{"compound": "LiGeSbF6", "space_group": "P3", "method": "r²SCAN+rVV10", "energy above hull [meV/atom]": 61, "cohesive energy [eV/atom]": 4.09, "density [g/cm³]": 4.25, "formation energy with spin-orbit coupling [eV/atom]": -2.553}
{"compound": "TlCaUBr6", "space_group": "#163", "method": "r²SCAN+U", "energy above hull [meV/atom]": 27, "density [g/cm³]": 4.59}
{"compound": "C13H15F5OZn", "space_group": "#2", "method": "r²SCAN+rVV10", "energy above hull [meV/atom]": 272, "cohesive energy [eV/atom]": 4.55, "density [g/cm³]": 1.74}
{"compound": "NaTiBr4", "space_group": "#10", "method": "r²SCAN+U+rVV10", "energy above hull [meV/atom]": 15, "density [g/cm³]": 3.82}
{"compound": "Na2CaMnBr6", "space_group": "#146", "method": "r²SCAN+U+rVV10", "energy above hull [meV/atom]": 29, "density [g/cm³]": 3.61}
{"compound": "PaUO4", "space_group": "#141", "method": "r²SCAN+U", "energy above hull [meV/atom]": 0.0, "density [g/cm³]": 10.76}
{"compound": "RbTl2BrF2", "space_group": "#11", "method": "r²SCAN+rVV10", "energy above hull [meV/atom]": 18, "cohesive energy [eV/atom]": 3.37, "density [g/cm³]": 6.34, "formation energy with spin-orbit coupling [eV/atom]": -1.850}
{"compound": "C4H12Br4Se2Te", "space_group": "P21/c", "method": "r²SCAN+rVV10", "energy above hull [meV/atom]": 32, "cohesive energy [eV/atom]": 3.38, "density [g/cm³]": 3.12, "formation energy with spin-orbit coupling [eV/atom]": -0.220}